r2SCAN gives Ba₂Rh₃O₉ [I23, #197] an energy above hull of 10 meV/atom, a cohesive energy of 4.81 eV/atom, a states at Fermi level of 0.40 per eV per atom, an unenhanced Sommerfeld coefficient of 13.2 mJ/(mol K²) and a density of 5.82 g/cm³.

r2SCAN predicts that Sc₅TiAl₃ [P6₃/mcm, #193] has an energy above hull of 18 meV/atom, a cohesive energy of 4.31 eV/atom, a states at Fermi level of 0.85 per eV per atom, an unenhanced Sommerfeld coefficient of 18.00 mJ/(mol K²) and a density of 3.17 g/cm³.

r2SCAN gives Sc7BiP5 [Cmcm] an energy above hull of 0.0 meV/atom, a cohesive energy of 5.13 eV/atom, a states at Fermi level of 0.30 per eV per atom, an unenhanced Sommerfeld coefficient of 9.2 mJ/(mol K²), a density of 4.23 g/cm³ and a formation energy with spin-orbit coupling of -1.478 eV/atom.

r2SCAN predicts that Ra2OsO4 [I4/mmm] has an energy above hull of 70 meV/atom, a cohesive energy of 5.29 eV/atom, a states at Fermi level of 0.21 per eV per atom, an unenhanced Sommerfeld coefficient of 3.50 mJ/(mol K²), a density of 10.23 g/cm³ and a formation energy with spin-orbit coupling of -2.097 eV/atom.

r2SCAN gives RuPtAg [P4/nmm, #129] an energy above hull of 48 meV/atom, a cohesive energy of 4.96 eV/atom, a states at Fermi level of 0.64 per eV per atom, an unenhanced Sommerfeld coefficient of 4.56 mJ/(mol K²), a density of 14.7 g/cm³ and a formation energy with spin-orbit coupling of 0.001 eV/atom.

r2SCAN gives Ca₃Pd₂Sn₇ [Cmmm, #65] an energy above hull of 54 meV/atom, a cohesive energy of 3.65 eV/atom, a states at Fermi level of 0.40 per eV per atom, an unenhanced Sommerfeld coefficient of 11.4 mJ/(mol K²), a density of 6.29 g/cm³ and a formation energy with spin-orbit coupling of -0.539 eV/atom.

r2SCAN predicts that Sr₅Si₄ [C2/m, #12] has an energy above hull of 33 meV/atom, a cohesive energy of 3.56 eV/atom, a states at Fermi level of 0.32 per eV per atom, an unenhanced Sommerfeld coefficient of 6.84 mJ/(mol K²) and a density of 3.44 g/cm³.

r2SCAN gives Sc3As2Se [Immm] an energy above hull of 0.0 meV/atom, a cohesive energy of 5.12 eV/atom, a states at Fermi level of 0.30 per eV per atom, an unenhanced Sommerfeld coefficient of 4.26 mJ/(mol K²) and a density of 4.92 g/cm³.

r²SCAN+rVV10 gives AuAsTe [Cm, #8] an energy above hull of 39 meV/atom, a cohesive energy of 3.14 eV/atom, a states at Fermi level of 0.26 per eV per atom, an unenhanced Sommerfeld coefficient of 1.83 mJ/(mol K²), a density of 9.05 g/cm³ and a formation energy with spin-orbit coupling of -0.017 eV/atom.

r2SCAN predicts that Pt2Cu2Au3 [P-1] has an energy above hull of 79 meV/atom, a cohesive energy of 4.23 eV/atom, a states at Fermi level of 0.33 per eV per atom, an unenhanced Sommerfeld coefficient of 5.39 mJ/(mol K²), a density of 17.17 g/cm³ and a formation energy with spin-orbit coupling of -0.031 eV/atom.

r2SCAN predicts that ScAgAu [I4mm, #107] has an energy above hull of 0.0 meV/atom, a cohesive energy of 4.06 eV/atom, a states at Fermi level of 0.35 per eV per atom, an unenhanced Sommerfeld coefficient of 2.49 mJ/(mol K²), a density of 10.52 g/cm³ and a formation energy with spin-orbit coupling of -0.631 eV/atom.

r2SCAN gives Hf₆InSn [Pm3̄, #200] an energy above hull of 43 meV/atom, a cohesive energy of 5.67 eV/atom, a states at Fermi level of 0.88 per eV per atom, an unenhanced Sommerfeld coefficient of 16.56 mJ/(mol K²), a density of 12.52 g/cm³ and a formation energy with spin-orbit coupling of -0.194 eV/atom.